Computed values

Compound  Space group  Method  Cutoff MFP giving half of the total lattice thermal conductivity at 300 K by the BTE with the r2SCAN meta-GGA [nm]  Relative weight of four-phonon processes in the scattering of heat-conducting phonons at 300 K (r2SCAN Boltzmann transport) [%]
Ra2HgSn  Pmma  r²SCAN  5.5  18.2